Simulation summary

CoNbTe5 [Cmcm] by r2SCAN+rVV10 → Te 5p orbital occupancy per atom 4.1, mean energy of the filled tellurium 5p states measured from the Fermi level -2.99 eV